Simulation summary

When VPdAsO (space group P4/nmm) is calculated with DFT-r2SCAN, the plasma frequency ω_p is 2.75 eV, the root mean square (RMS) electron velocity on the Fermi surface is 2.57 ×10⁵ m/s, the ρ·λ is 17.6 ×10⁻¹⁶ Ω m², the smallest intraband plasma frequency is 1.35 eV, the maximum plasma energy ħω_p is 3.23 eV and the resistivity–mean free path product along the best axis is 12.9 ×10⁻¹⁶ Ω m². We ran DFT-r2SCAN on YBiHf₂O₈ (space group P1, #1) and found that its net spin moment is 0.00 μB per atom. When V₆Au (space group R3̄, #148) is calculated with DFT-r2SCAN, the ratio of absorption cross-section to particle volume for a small sphere suspended in water at wavelengths of 400 to 700 nm is 10 μm²/μm³ and the ratio of absorption cross-section to particle volume for a small sphere suspended in water at wavelengths of 700 to 1350 nm is 3.4 μm²/μm³. We ran r2SCAN + spin-orbit coupling on L21 Rh₂MnSb and found that its orbital magnetic moment of rhodium with spins along the a axis is 0.037 Bohr magnetons and its orbital magnetic moment of manganese with spins along the a axis is 0.016 Bohr magnetons.